First-principles data

At the r²SCAN level, LaCu2Sb2 (space group Cmcm) shows a volume of 22.4 Å³ per atom.

According to r²SCAN, Y4RhTe3 (space group No. 65) has a volume of 28.6 Å³ per atom.

According to SevenNet-l3i5 (machine-learned potential), CuBiO2 (space group No. 12) has a volume of 17.7 Å³ per atom.

According to r2SCAN+U, RbLiUBr6 (space group P-31c) has a volume of 37.9 Å³ per atom.

At the PBEsol level, TiNb4Pt3 (space group No. 65) shows a volume of 16.1 Å³ per atom.

At the r²SCAN level, Mn5Pd10In4Sb (space group No. 166) shows a volume of 16.3 Å³ per atom.

According to LDA, CdI2Cl (space group No. 5) has a volume of 35.6 Å³ per atom.

According to r²SCAN, LiInTe2 (space group No. 164) has a volume of 27.4 Å³ per atom.

At the r2SCAN+rVV10 level, BiSn4Te3 (space group No. 139) shows a volume of 31.3 Å³ per atom.

According to r2SCAN+U, Li8Mn3GeO9 (space group Cm) has a volume of 10.7 Å³ per atom.

According to r²SCAN, Pd5AuAs (space group No. 123) has a volume of 16.0 Å³ per atom.

At the r²SCAN level, CoRh5Ga6 (space group No. 71) shows a volume of 13.3 Å³ per atom.

At the r2SCAN+rVV10 level, K2HgSnPo4 (space group I-42m) shows a volume of 35.8 Å³ per atom.

At the LDA level, Ni3In2Sb (space group P3m1) shows a volume of 16.3 Å³ per atom.

According to r²SCAN, V8Ta (space group No. 139) has a volume of 13.9 Å³ per atom.

At the r²SCAN level, Ca3Ti2O7 (space group Cmcm) shows a volume of 11.9 Å³ per atom.